Simulation summary

| formula | symmetry | case | method | remark | result |
|---|---|---|---|---|---|
| Li4Ge | P213 | - | HSE06 hybrid DFT | - | computed min. direct gap 0.83 eV; computed E$_{g}$ (with SOC) 0.43 eV |
| Sr3Ca4 | Immm | - | r2SCAN meta-GGA | - | density of states at the Fermi level 1.07 per eV per atom |
| Sr6Ag5Au | Cmmm | - | r2SCAN meta-GGA | - | Sr 4d projected DOS at the Fermi level (states/eV per Sr atom) 1.08; Ag 4d projected DOS at the Fermi level (states/eV per Ag atom) 0.035; Au 5d projected DOS at the Fermi level (states/eV per Au atom) 0.054 |
| CaIrZnGe$_{2}$ | #119 | - | r2SCAN meta-GGA | - | interband ε$_{2}$ at 3 eV 11; interband ε$_{2}$ at 5 eV 8.6 |
| RbNa$_{2}$Ge$_{17}$ | #227 | - | r2SCAN meta-GGA | - | Ge–Ge nearest-neighbor distance 2.49 Å; nearest-neighbour Na–Ge distance 3.36 Å; nearest-neighbour Rb–Ge distance 4.15 Å |
| MnRh2Al | Fm-3m | (110) surface, 8.4 Å film | MVS | - | computed electronic band gap 0.00 eV |
| SnC$_{2}$N$_{2}$Se$_{2}$ | #2 | - | HISS | - | computed electronic band gap 3.11 eV |
| CoGaCrO4 | P4122 | - | r2SCAN+U | - | EFG V$_{zz}$ (Co) -11.3 ×10²¹ V/m²; quadrupole asymmetry parameter for cobalt 0.36; absolute value of the nuclear quadrupole coupling constant of cobalt 114 MHz; highest nuclear quadrupole resonance frequency of cobalt 24.2 MHz; EFG V$_{zz}$ (Ga) -1.83 ×10²¹ V/m²; quadrupole asymmetry parameter for gallium 0.94 |
| CaNi$_{2}$Al$_{10}$ | #63 | - | r2SCAN meta-GGA | - | optical reflectivity R at 450 nm 67 %; optical reflectivity R at 550 nm 69 %; optical reflectivity R at 633 nm 70 %; optical reflectivity R at 650 nm 70 % |
| Zr$_{3}$Cd$_{2}$B$_{4}$ | #164 | - | r2SCAN meta-GGA | - | bulk modulus B$_{0}$ 135 GPa |
| Zr$_{5}$CuSn$_{3}$ | #193 | v$_{Zr}^{×}$ defect, Wyckoff position 6g (0.26, 0, 0.25), Zr-rich limit | r2SCAN meta-GGA | - | unrelaxed E$_{form}$ 3.16 eV; ΔM$_{tot}$ 0.0 Bohr magnetons |
| BaAg$_{2}$SiTe$_{2}$Se$_{2}$ | #5 | electron carriers | HSE06 with spin–orbit coupling | - | maximum PF/τ at room temperature with a Seebeck coefficient of at least 100 μV/K in magnitude 2.6 ×10¹⁰ W/(m K² s); maximum PF/τ at 600 K with a Seebeck coefficient of at least 100 μV/K in magnitude 7.2 ×10¹⁰ W/(m K² s); maximum PF/τ at 900 K with a Seebeck coefficient of at least 100 μV/K in magnitude 19 ×10¹⁰ W/(m K² s) |
| Li$_{3}$Sc$_{3}$TiS$_{8}$ | #166 | - | r2SCAN with spin–orbit coupling | - | valence-band spin-orbit splitting Δ$_{SO}$ 0.099 eV; magnitude of the valence-band spin splitting 0.00 meV; valence-band spin-splitting strength α$_{v}$ 0.00 eV Å; SOC-induced conduction-band spin splitting 0.00 meV; coefficient α of the linear-in-k spin splitting in the conduction band 0.00 eV Å |
| SrMgHg2In2 | P-3m1 | on the lattice of SrMgAg2In2 | r2SCAN meta-GGA | - | nearest-neighbor distance averaged over all atoms 2.944 Å; mean distance between the mercury site and the 7 closest atoms 3.027 Å |
| Au$_{4}$InSb | #8 | - | r2SCAN meta-GGA | - | unscreened Drude plasma energy 5.65 eV; lowest bare plasma energy over all polarisations 3.20 eV; energy of the lowest-lying plasmon 10.49 eV; plasmonic figure of merit −ε′/ε″ at 633 nm 0.68; solar-weighted absorptance of an optically thick sample 29 %; luminous transmittance of a 10 nm thick film 21 % |
| Hf4MoC3N2 | R-3m | neutral C vacancy (next to 6 Hf), 30-atom cell, from the pure elements | HSE06 hybrid DFT | doubtful: it includes the strain energy of another functional's geometry | defect formation enthalpy ΔH$_{f}$ 2.58 eV |
| SrPt$_{3}$P | #99 | - | r2SCAN meta-GGA | - | average net Bader charge per Sr atom 1.43 e; average net Bader charge per Pt atom -0.52 e; average net Bader charge per P atom 0.12 e |
| CdPbGeO$_{4}$ | #26 | - | DFT (PBEsol) | - | cell volume per atom 13.8 Å³/atom |
| Na$_{2}$HTeSO$_{5}$F$_{3}$ | #14 | - | r2SCAN meta-GGA | - | S 3p electron count per atom (filled states) 1.2; barycentre of the filled part of the S 3p band referenced to the valence band edge E$_{v}$ -5.79 eV; O 2p electron count per atom (filled states) 4.9; barycentre of the filled part of the O 2p band referenced to the valence band edge E$_{v}$ -2.81 eV; F 2p electron count per atom (filled states) 5.6; barycentre of the filled part of the F 2p band referenced to the valence band edge E$_{v}$ -3.71 eV |
| Ag$_{2}$GeSiTe$_{4}$ | #42 | +2% [001] uniaxial strain | r2SCAN meta-GGA | - | computed electronic band gap 0.23 eV |
| Rb2KYF6 | P21/c | electrons | HSE06 with spin–orbit coupling | - | maximum power factor per unit relaxation time (PF/τ) at room temperature 3.1 ×10¹⁰ W/(m K² s); maximum power factor per unit relaxation time (PF/τ) at 600 K 8.6 ×10¹⁰ W/(m K² s); maximum power factor per unit relaxation time (PF/τ) at 900 K 16 ×10¹⁰ W/(m K² s) |
| GaSb/Hg$_{0.4375}$Mg$_{0.5625}$Se$_{0.8125}$Te$_{0.1875}$ heterojunction, strained to GaSb (110) | - | - | HSE06 with spin–orbit coupling | this method failed a lab check: barrier for electrons | CBO (Hg$_{0.4375}$Mg$_{0.5625}$Se$_{0.8125}$Te$_{0.1875}$ − GaSb) -0.474 eV |
| MgPb2SnS4 | P2/m | - | r2SCAN+rVV10 | - | formation enthalpy -0.87 eV/atom |
| Na2MoF6 | P-31m | neutral F interstitial, 27-atom cell | DFT (PBEsol) | - | mean density of states in a window of roughly ±0.4 eV centred on E$_{F}$ 0.396 states/eV per atom; spin polarization ratio near the Fermi energy 99.93 %; net spin magnetization integrated over the cell 5 Bohr magnetons; maximum site-projected spin moment 1.120 Bohr magnetons |